Computed values

Formula  Space group  Case  Method  Remark  Result
SrCuTeF  P4/nmm, tetragonal  hole-type charge carriers  r²SCAN + spin-orbit coupling  -  absolute Seebeck coefficient S(T = 900 K) at doping level N = 1e+18 cm⁻³ 660 μV K⁻¹; absolute Seebeck coefficient S(T = 900 K) at doping level N = 1e+19 cm⁻³ 463 μV K⁻¹; absolute Seebeck coefficient S(T = 900 K) at doping level N = 1e+20 cm⁻³ 272 μV K⁻¹; absolute Seebeck coefficient S(T = 900 K) at doping level N = 1e+21 cm⁻³ 120 μV K⁻¹
CaBe2P2  P-3m1, trigonal  electrons in the conduction band  HSE06 + spin-orbit coupling  -  absolute Seebeck coefficient S(T = 900 K) at doping level N = 1e+18 cm⁻³ -715 μV K⁻¹; absolute Seebeck coefficient S(T = 900 K) at doping level N = 1e+19 cm⁻³ -519 μV K⁻¹; absolute Seebeck coefficient S(T = 900 K) at doping level N = 1e+20 cm⁻³ -321 μV K⁻¹; absolute Seebeck coefficient S(T = 900 K) at doping level N = 1e+21 cm⁻³ -130 μV K⁻¹
Sn(AsO4)F  Pnma  holes  HSE06 + spin-orbit coupling  -  absolute Seebeck coefficient S(T = 900 K) at doping level N = 1e+18 cm⁻³ 802 μV K⁻¹; absolute Seebeck coefficient S(T = 900 K) at doping level N = 1e+19 cm⁻³ 603 μV K⁻¹; absolute Seebeck coefficient S(T = 900 K) at doping level N = 1e+20 cm⁻³ 405 μV K⁻¹; absolute Seebeck coefficient S(T = 900 K) at doping level N = 1e+21 cm⁻³ 210 μV K⁻¹
HgTe  F-43m  electrons  HSE06 + spin-orbit coupling  -  absolute Seebeck coefficient S(T = 900 K) at doping level N = 1e+18 cm⁻³ -57 μV K⁻¹; absolute Seebeck coefficient S(T = 900 K) at doping level N = 1e+19 cm⁻³ -87 μV K⁻¹
BaAgGaF6  P312, trigonal  hole-type charge carriers  HSE06 + spin-orbit coupling  The holes are so heavy that they may hop rather than move in bands, which the calculation assumes  absolute Seebeck coefficient S(T = 900 K) at doping level N = 1e+18 cm⁻³ 875 μV K⁻¹; absolute Seebeck coefficient S(T = 900 K) at doping level N = 1e+19 cm⁻³ 677 μV K⁻¹; absolute Seebeck coefficient S(T = 900 K) at doping level N = 1e+20 cm⁻³ 478 μV K⁻¹; absolute Seebeck coefficient S(T = 900 K) at doping level N = 1e+21 cm⁻³ 278 μV K⁻¹
Rb2MgH4  Pnma, orthorhombic  electrons in the conduction band  HSE06 + spin-orbit coupling  -  absolute Seebeck coefficient S(T = 900 K) at doping level N = 1e+18 cm⁻³ -685 μV K⁻¹; absolute Seebeck coefficient S(T = 900 K) at doping level N = 1e+19 cm⁻³ -486 μV K⁻¹; absolute Seebeck coefficient S(T = 900 K) at doping level N = 1e+20 cm⁻³ -289 μV K⁻¹; absolute Seebeck coefficient S(T = 900 K) at doping level N = 1e+21 cm⁻³ -108 μV K⁻¹
PrTeCl  P4/nmm, tetragonal  hole-type charge carriers  r²SCAN + spin-orbit coupling  The undoped crystal's own electrons and holes change the coefficient by 10 μV/K or more up to 10¹⁸ per cm³ at 600 K and up to 10¹⁹ at 900 K, and the second set's often at heavier doping and lower temperature too. Those values hang on the gap, and on giving electrons and holes the same relaxation time. r2SCAN usually makes a gap too narrow. In the DFT code and without spin-orbit coupling, HSE06 gives these bands a gap of 1.01 eV  absolute Seebeck coefficient S(T = 900 K) at doping level N = 1e+18 cm⁻³ 11 μV K⁻¹; absolute Seebeck coefficient S(T = 900 K) at doping level N = 1e+19 cm⁻³ 300 μV K⁻¹; absolute Seebeck coefficient S(T = 900 K) at doping level N = 1e+20 cm⁻³ 211 μV K⁻¹; absolute Seebeck coefficient S(T = 900 K) at doping level N = 1e+21 cm⁻³ 80 μV K⁻¹
hafnium molybdate  P-3m1, trigonal  hole-type charge carriers  HSE06 + spin-orbit coupling  -  absolute Seebeck coefficient S(T = 900 K) at doping level N = 1e+18 cm⁻³ 889 μV K⁻¹; absolute Seebeck coefficient S(T = 900 K) at doping level N = 1e+19 cm⁻³ 690 μV K⁻¹; absolute Seebeck coefficient S(T = 900 K) at doping level N = 1e+20 cm⁻³ 492 μV K⁻¹; absolute Seebeck coefficient S(T = 900 K) at doping level N = 1e+21 cm⁻³ 295 μV K⁻¹
Ca2ZnSi2O7  P-421m  electrons  r²SCAN + spin-orbit coupling  -  absolute Seebeck coefficient S(T = 900 K) at doping level N = 1e+18 cm⁻³ -543 μV K⁻¹; absolute Seebeck coefficient S(T = 900 K) at doping level N = 1e+19 cm⁻³ -347 μV K⁻¹; absolute Seebeck coefficient S(T = 900 K) at doping level N = 1e+20 cm⁻³ -163 μV K⁻¹
SiO2  Cc  electrons  HSE06 + spin-orbit coupling  -  absolute Seebeck coefficient S(T = 900 K) at doping level N = 1e+18 cm⁻³ -560 μV K⁻¹; absolute Seebeck coefficient S(T = 900 K) at doping level N = 1e+19 cm⁻³ -363 μV K⁻¹; absolute Seebeck coefficient S(T = 900 K) at doping level N = 1e+20 cm⁻³ -177 μV K⁻¹
ilmenite-type lithium niobate  -  hole-type charge carriers  r²SCAN + spin-orbit coupling  -  absolute Seebeck coefficient S(T = 900 K) at doping level N = 1e+18 cm⁻³ 874 μV K⁻¹; absolute Seebeck coefficient S(T = 900 K) at doping level N = 1e+19 cm⁻³ 676 μV K⁻¹; absolute Seebeck coefficient S(T = 900 K) at doping level N = 1e+20 cm⁻³ 478 μV K⁻¹; absolute Seebeck coefficient S(T = 900 K) at doping level N = 1e+21 cm⁻³ 281 μV K⁻¹
Sr6ScAl(BO3)6  R-3, rhombohedral  electrons in the conduction band  r²SCAN + spin-orbit coupling  The electrons are so heavy that they may hop rather than move in bands, which the calculation assumes  absolute Seebeck coefficient S(T = 900 K) at doping level N = 1e+18 cm⁻³ -812 μV K⁻¹; absolute Seebeck coefficient S(T = 900 K) at doping level N = 1e+19 cm⁻³ -614 μV K⁻¹; absolute Seebeck coefficient S(T = 900 K) at doping level N = 1e+20 cm⁻³ -415 μV K⁻¹; absolute Seebeck coefficient S(T = 900 K) at doping level N = 1e+21 cm⁻³ -212 μV K⁻¹
Na2Mg(SO3)2·2H2O  P-1, triclinic  electrons in the conduction band  HSE06 + spin-orbit coupling  -  absolute Seebeck coefficient S(T = 900 K) at doping level N = 1e+18 cm⁻³ -691 μV K⁻¹; absolute Seebeck coefficient S(T = 900 K) at doping level N = 1e+19 cm⁻³ -493 μV K⁻¹; absolute Seebeck coefficient S(T = 900 K) at doping level N = 1e+20 cm⁻³ -299 μV K⁻¹; absolute Seebeck coefficient S(T = 900 K) at doping level N = 1e+21 cm⁻³ -128 μV K⁻¹
PbZr3O7  P21/m  holes  HSE06 + spin-orbit coupling  -  absolute Seebeck coefficient S(T = 900 K) at doping level N = 1e+18 cm⁻³ 749 μV K⁻¹; absolute Seebeck coefficient S(T = 900 K) at doping level N = 1e+19 cm⁻³ 550 μV K⁻¹; absolute Seebeck coefficient S(T = 900 K) at doping level N = 1e+20 cm⁻³ 352 μV K⁻¹; absolute Seebeck coefficient S(T = 900 K) at doping level N = 1e+21 cm⁻³ 153 μV K⁻¹
bismuth tungstate  Aea2, orthorhombic  electrons in the conduction band  HSE06 + spin-orbit coupling  -  absolute Seebeck coefficient S(T = 900 K) at doping level N = 1e+18 cm⁻³ -669 μV K⁻¹; absolute Seebeck coefficient S(T = 900 K) at doping level N = 1e+19 cm⁻³ -471 μV K⁻¹; absolute Seebeck coefficient S(T = 900 K) at doping level N = 1e+20 cm⁻³ -274 μV K⁻¹; absolute Seebeck coefficient S(T = 900 K) at doping level N = 1e+21 cm⁻³ -93 μV K⁻¹
scandium niobate  C2/m, monoclinic  hole-type charge carriers  HSE06 + spin-orbit coupling  The holes are so heavy that they may hop rather than move in bands, which the calculation assumes  absolute Seebeck coefficient S(T = 900 K) at doping level N = 1e+18 cm⁻³ 884 μV K⁻¹; absolute Seebeck coefficient S(T = 900 K) at doping level N = 1e+19 cm⁻³ 685 μV K⁻¹; absolute Seebeck coefficient S(T = 900 K) at doping level N = 1e+20 cm⁻³ 487 μV K⁻¹; absolute Seebeck coefficient S(T = 900 K) at doping level N = 1e+21 cm⁻³ 287 μV K⁻¹
InAlS3  Cmc21, orthorhombic  hole-type charge carriers  r²SCAN + spin-orbit coupling  -  absolute Seebeck coefficient S(T = 900 K) at doping level N = 1e+18 cm⁻³ 755 μV K⁻¹; absolute Seebeck coefficient S(T = 900 K) at doping level N = 1e+19 cm⁻³ 557 μV K⁻¹; absolute Seebeck coefficient S(T = 900 K) at doping level N = 1e+20 cm⁻³ 360 μV K⁻¹; absolute Seebeck coefficient S(T = 900 K) at doping level N = 1e+21 cm⁻³ 172 μV K⁻¹
tetragonal scheelite BiVO4  I41/a  holes  HSE06 + spin-orbit coupling  -  absolute Seebeck coefficient S(T = 900 K) at doping level N = 1e+18 cm⁻³ 789 μV K⁻¹; absolute Seebeck coefficient S(T = 900 K) at doping level N = 1e+19 cm⁻³ 591 μV K⁻¹; absolute Seebeck coefficient S(T = 900 K) at doping level N = 1e+20 cm⁻³ 392 μV K⁻¹; absolute Seebeck coefficient S(T = 900 K) at doping level N = 1e+21 cm⁻³ 194 μV K⁻¹
MgZn3Se4  P-43m  holes  r²SCAN + spin-orbit coupling  -  absolute Seebeck coefficient S(T = 900 K) at doping level N = 1e+18 cm⁻³ 698 μV K⁻¹; absolute Seebeck coefficient S(T = 900 K) at doping level N = 1e+19 cm⁻³ 500 μV K⁻¹; absolute Seebeck coefficient S(T = 900 K) at doping level N = 1e+20 cm⁻³ 307 μV K⁻¹; absolute Seebeck coefficient S(T = 900 K) at doping level N = 1e+21 cm⁻³ 146 μV K⁻¹
Ba2BiTaO6  R-3, rhombohedral  electrons in the conduction band  HSE06 + spin-orbit coupling  -  absolute Seebeck coefficient S(T = 900 K) at doping level N = 1e+18 cm⁻³ -686 μV K⁻¹; absolute Seebeck coefficient S(T = 900 K) at doping level N = 1e+19 cm⁻³ -489 μV K⁻¹; absolute Seebeck coefficient S(T = 900 K) at doping level N = 1e+20 cm⁻³ -295 μV K⁻¹; absolute Seebeck coefficient S(T = 900 K) at doping level N = 1e+21 cm⁻³ -129 μV K⁻¹
cesium hydroxide  Pnma, orthorhombic  hole-type charge carriers  r²SCAN + spin-orbit coupling  -  absolute Seebeck coefficient S(T = 900 K) at doping level N = 1e+18 cm⁻³ 907 μV K⁻¹; absolute Seebeck coefficient S(T = 900 K) at doping level N = 1e+19 cm⁻³ 709 μV K⁻¹; absolute Seebeck coefficient S(T = 900 K) at doping level N = 1e+20 cm⁻³ 510 μV K⁻¹; absolute Seebeck coefficient S(T = 900 K) at doping level N = 1e+21 cm⁻³ 311 μV K⁻¹
dehydroxylated pyrophyllite (Al2Si4O11)  P-1  electrons  r²SCAN + spin-orbit coupling  -  absolute Seebeck coefficient S(T = 900 K) at doping level N = 1e+18 cm⁻³ -550 μV K⁻¹; absolute Seebeck coefficient S(T = 900 K) at doping level N = 1e+19 cm⁻³ -353 μV K⁻¹; absolute Seebeck coefficient S(T = 900 K) at doping level N = 1e+20 cm⁻³ -169 μV K⁻¹
MgGa2SnO6  R3, rhombohedral  electrons in the conduction band  r²SCAN + spin-orbit coupling  -  absolute Seebeck coefficient S(T = 900 K) at doping level N = 1e+18 cm⁻³ -471 μV K⁻¹; absolute Seebeck coefficient S(T = 900 K) at doping level N = 1e+19 cm⁻³ -277 μV K⁻¹; absolute Seebeck coefficient S(T = 900 K) at doping level N = 1e+20 cm⁻³ -110 μV K⁻¹
Mg3PN  P4/mbm, tetragonal  hole-type charge carriers  HSE06 + spin-orbit coupling  -  absolute Seebeck coefficient S(T = 900 K) at doping level N = 1e+18 cm⁻³ 648 μV K⁻¹; absolute Seebeck coefficient S(T = 900 K) at doping level N = 1e+19 cm⁻³ 451 μV K⁻¹; absolute Seebeck coefficient S(T = 900 K) at doping level N = 1e+20 cm⁻³ 261 μV K⁻¹; absolute Seebeck coefficient S(T = 900 K) at doping level N = 1e+21 cm⁻³ 125 μV K⁻¹
RhSbS  P213, cubic  electrons in the conduction band  r²SCAN + spin-orbit coupling  The undoped crystal's own electrons and holes change the coefficient by 10 μV/K or more up to 10¹⁹ per cm³ at 900 K, and the second set's often at heavier doping and lower temperature too. Those values hang on the gap, and on giving electrons and holes the same relaxation time. r2SCAN usually makes a gap too narrow. HSE06 gives these bands a gap of 1.43 eV  absolute Seebeck coefficient S(T = 900 K) at doping level N = 1e+18 cm⁻³ -57 μV K⁻¹; absolute Seebeck coefficient S(T = 900 K) at doping level N = 1e+19 cm⁻³ -594 μV K⁻¹; absolute Seebeck coefficient S(T = 900 K) at doping level N = 1e+20 cm⁻³ -427 μV K⁻¹; absolute Seebeck coefficient S(T = 900 K) at doping level N = 1e+21 cm⁻³ -229 μV K⁻¹
ordered Cd0.2Zn0.8Te0.8S0.2  Imm2, orthorhombic  electrons in the conduction band  HSE06 + spin-orbit coupling  -  absolute Seebeck coefficient S(T = 900 K) at doping level N = 1e+18 cm⁻³ -387 μV K⁻¹; absolute Seebeck coefficient S(T = 900 K) at doping level N = 1e+19 cm⁻³ -202 μV K⁻¹; absolute Seebeck coefficient S(T = 900 K) at doping level N = 1e+20 cm⁻³ -85 μV K⁻¹
AgTaO(SeO3)2  Cmcm  holes  HSE06 + spin-orbit coupling  The holes are so heavy that they may hop rather than move in bands, which the calculation assumes  absolute Seebeck coefficient S(T = 900 K) at doping level N = 1e+18 cm⁻³ 812 μV K⁻¹; absolute Seebeck coefficient S(T = 900 K) at doping level N = 1e+19 cm⁻³ 613 μV K⁻¹; absolute Seebeck coefficient S(T = 900 K) at doping level N = 1e+20 cm⁻³ 414 μV K⁻¹; absolute Seebeck coefficient S(T = 900 K) at doping level N = 1e+21 cm⁻³ 211 μV K⁻¹
Sr2ZnTe2F2  P-4m2, tetragonal  hole-type charge carriers  HSE06 + spin-orbit coupling  -  absolute Seebeck coefficient S(T = 900 K) at doping level N = 1e+18 cm⁻³ 724 μV K⁻¹; absolute Seebeck coefficient S(T = 900 K) at doping level N = 1e+19 cm⁻³ 526 μV K⁻¹; absolute Seebeck coefficient S(T = 900 K) at doping level N = 1e+20 cm⁻³ 334 μV K⁻¹; absolute Seebeck coefficient S(T = 900 K) at doping level N = 1e+21 cm⁻³ 158 μV K⁻¹
germanium monoxide  Pbcm, orthorhombic  hole-type charge carriers  r²SCAN + spin-orbit coupling  -  absolute Seebeck coefficient S(T = 900 K) at doping level N = 1e+18 cm⁻³ 742 μV K⁻¹; absolute Seebeck coefficient S(T = 900 K) at doping level N = 1e+19 cm⁻³ 544 μV K⁻¹; absolute Seebeck coefficient S(T = 900 K) at doping level N = 1e+20 cm⁻³ 347 μV K⁻¹; absolute Seebeck coefficient S(T = 900 K) at doping level N = 1e+21 cm⁻³ 158 μV K⁻¹
Ni2In-type strontium hydride  -  hole-type charge carriers  HSE06 + spin-orbit coupling  -  absolute Seebeck coefficient S(T = 900 K) at doping level N = 1e+18 cm⁻³ 548 μV K⁻¹; absolute Seebeck coefficient S(T = 900 K) at doping level N = 1e+19 cm⁻³ 351 μV K⁻¹; absolute Seebeck coefficient S(T = 900 K) at doping level N = 1e+20 cm⁻³ 163 μV K⁻¹
Cu3VTe3Se  R3m, rhombohedral  hole-type charge carriers  HSE06 + spin-orbit coupling  -  absolute Seebeck coefficient S(T = 900 K) at doping level N = 1e+18 cm⁻³ 532 μV K⁻¹; absolute Seebeck coefficient S(T = 900 K) at doping level N = 1e+19 cm⁻³ 373 μV K⁻¹; absolute Seebeck coefficient S(T = 900 K) at doping level N = 1e+20 cm⁻³ 204 μV K⁻¹; absolute Seebeck coefficient S(T = 900 K) at doping level N = 1e+21 cm⁻³ 102 μV K⁻¹
lucabindiite (KAs4O6Cl)  -  electrons in the conduction band  HSE06 + spin-orbit coupling  -  absolute Seebeck coefficient S(T = 900 K) at doping level N = 1e+18 cm⁻³ -738 μV K⁻¹; absolute Seebeck coefficient S(T = 900 K) at doping level N = 1e+19 cm⁻³ -540 μV K⁻¹; absolute Seebeck coefficient S(T = 900 K) at doping level N = 1e+20 cm⁻³ -344 μV K⁻¹; absolute Seebeck coefficient S(T = 900 K) at doping level N = 1e+21 cm⁻³ -163 μV K⁻¹